Computed values

| Compound | Space group | System | Functional | Calculated band gap [eV] |
|---|---|---|---|---|
| In2 Ir2 Sr1 | #129 | (100) facet, d_slab = 6.7 Å | DFT-r2SCAN | 0.0 |